Simulation summary

non-crystalline HfO2–Al2O3 (68.4 mol% HfO2, 31.6 mol% Al2O3) was studied in r2SCAN+rVV10 (remark: a learned potential made the glass), where its Cahill-Pohl minimum thermal conductivity at room temperature equals 1.1 W/(m K), its Cahill-Pohl minimum thermal conductivity at high temperature equals 1.3 W/(m K), its longitudinal sound velocity equals 5.63 km/s and its transverse elastic wave velocity equals 2.93 km/s.

non-crystalline Si25As32Te43 (at.%) was studied in r2SCAN+rVV10 (remark: a learned potential made the glass; its conductivities tend to be high), where its Cahill-Pohl minimum thermal conductivity at room temperature equals 0.29 W/(m K), its Cahill-Pohl minimum thermal conductivity at high temperature equals 0.30 W/(m K), its longitudinal sound velocity equals 2.51 km/s and its transverse elastic wave velocity equals 1.39 km/s.

Within r2SCAN+rVV10, non-crystalline ZnO–Ga2O3–HfO2 (65.4 mol% ZnO, 23.5 mol% Ga2O3, 11.1 mol% HfO2) (remark: a learned potential made the glass) is found to have a Cahill-Pohl minimum thermal conductivity at room temperature of 0.95 W/(m K), a Cahill-Pohl minimum thermal conductivity at high temperature of 1.1 W/(m K), a longitudinal sound velocity of 5.04 km/s and a transverse elastic wave velocity of 2.54 km/s.

Within r2SCAN+rVV10, non-crystalline TiO2–PbO (73 mol% TiO2, 27 mol% PbO) (remark: a learned potential made the glass) is found to have a Cahill-Pohl minimum thermal conductivity at room temperature of 0.86 W/(m K), a Cahill-Pohl minimum thermal conductivity at high temperature of 0.94 W/(m K), a longitudinal sound velocity of 4.55 km/s and a transverse elastic wave velocity of 2.42 km/s.

non-crystalline In20Ge21P12Se47 (at.%) was studied in r2SCAN+rVV10 (remark: a learned potential made the glass; its conductivities tend to be high), where its Cahill-Pohl minimum thermal conductivity at room temperature equals 0.38 W/(m K), its Cahill-Pohl minimum thermal conductivity at high temperature equals 0.39 W/(m K), its longitudinal sound velocity equals 3.00 km/s and its transverse elastic wave velocity equals 1.64 km/s.

non-crystalline HfO2–TiO2–ZnO (67 mol% HfO2, 27 mol% TiO2, 6 mol% ZnO) was studied in r2SCAN+rVV10 (remark: a learned potential made the glass), where its Cahill-Pohl minimum thermal conductivity at room temperature equals 0.93 W/(m K), its Cahill-Pohl minimum thermal conductivity at high temperature equals 1.0 W/(m K), its longitudinal sound velocity equals 4.82 km/s and its transverse elastic wave velocity equals 2.48 km/s.

Within r2SCAN+rVV10, non-crystalline Hf0.58Sr0.42O0.87N0.47 (remark: a learned potential made the glass) is found to have a Cahill-Pohl minimum thermal conductivity at room temperature of 0.73 W/(m K), a Cahill-Pohl minimum thermal conductivity at high temperature of 0.79 W/(m K), a longitudinal sound velocity of 4.36 km/s and a transverse elastic wave velocity of 2.27 km/s.

Within r2SCAN+rVV10, non-crystalline Al2O3–SiO2–ZrO2 (33.3 mol% Al2O3, 50.7 mol% SiO2, 16 mol% ZrO2) (remark: a learned potential made the glass) is found to have a Cahill-Pohl minimum thermal conductivity at room temperature of 1.2 W/(m K), a Cahill-Pohl minimum thermal conductivity at high temperature of 1.4 W/(m K), a longitudinal sound velocity of 6.58 km/s and a transverse elastic wave velocity of 3.73 km/s.

non-crystalline Al2O3–SrO–HfO2 (41.8 mol% Al2O3, 41.1 mol% SrO, 17 mol% HfO2) was studied in r2SCAN+rVV10 (remark: a learned potential made the glass), where its Cahill-Pohl minimum thermal conductivity at room temperature equals 1.0 W/(m K), its Cahill-Pohl minimum thermal conductivity at high temperature equals 1.1 W/(m K), its longitudinal sound velocity equals 5.58 km/s and its transverse elastic wave velocity equals 3.01 km/s.

non-crystalline Si0.78Al0.22O0.33N1.04 was studied in r2SCAN+rVV10 (remark: a learned potential made the glass), where its Cahill-Pohl minimum thermal conductivity at room temperature equals 1.5 W/(m K), its Cahill-Pohl minimum thermal conductivity at high temperature equals 2.3 W/(m K), its longitudinal sound velocity equals 9.38 km/s and its transverse elastic wave velocity equals 5.46 km/s.

amorphous SiCaOxNy (Si:Ca = 56:44, O:N = 69:31) was studied in r2SCAN+rVV10 (remark: a learned potential made the glass), where its Cahill-Pohl minimum thermal conductivity at room temperature equals 1.2 W/(m K), its Cahill-Pohl minimum thermal conductivity at high temperature equals 1.4 W/(m K), its longitudinal sound velocity equals 6.79 km/s and its transverse elastic wave velocity equals 3.72 km/s.

Within r2SCAN+rVV10, non-crystalline Ta2O5–TiO2–GeO2–HfO2 (50.4 mol% Ta2O5, 19.5 mol% TiO2, 18 mol% GeO2, 12 mol% HfO2) (remark: a learned potential made the glass) is found to have a Cahill-Pohl minimum thermal conductivity at room temperature of 0.81 W/(m K), a Cahill-Pohl minimum thermal conductivity at high temperature of 0.88 W/(m K), a longitudinal sound velocity of 4.21 km/s and a transverse elastic wave velocity of 2.32 km/s.

non-crystalline Al0.6Si0.4O0.68N0.68 was studied in r2SCAN+rVV10 (remark: a learned potential made the glass), where its Cahill-Pohl minimum thermal conductivity at room temperature equals 1.5 W/(m K), its Cahill-Pohl minimum thermal conductivity at high temperature equals 2.1 W/(m K), its longitudinal sound velocity equals 8.72 km/s and its transverse elastic wave velocity equals 4.93 km/s.

Within r2SCAN+rVV10, non-crystalline Sb13Te87 (at.%) (remark: a learned potential made the glass; its conductivities tend to be high) is found to have a Cahill-Pohl minimum thermal conductivity at room temperature of 0.23 W/(m K), a Cahill-Pohl minimum thermal conductivity at high temperature of 0.23 W/(m K), a longitudinal sound velocity of 2.20 km/s and a transverse elastic wave velocity of 1.16 km/s.

amorphous Ge5Se50Te45 was studied in r2SCAN+rVV10 (remark: a learned potential made the glass; its conductivities tend to be high), where its Cahill-Pohl minimum thermal conductivity at room temperature equals 0.23 W/(m K), its Cahill-Pohl minimum thermal conductivity at high temperature equals 0.23 W/(m K), its longitudinal sound velocity equals 2.06 km/s and its transverse elastic wave velocity equals 1.11 km/s.

non-crystalline Al2O3–HfO2–ZrO2–TiO2 (35.1 mol% Al2O3, 32.4 mol% HfO2, 21.6 mol% ZrO2, 10.8 mol% TiO2) was studied in r2SCAN+rVV10 (remark: a learned potential made the glass), where its Cahill-Pohl minimum thermal conductivity at room temperature equals 1.1 W/(m K), its Cahill-Pohl minimum thermal conductivity at high temperature equals 1.3 W/(m K), its longitudinal sound velocity equals 5.95 km/s and its transverse elastic wave velocity equals 3.21 km/s.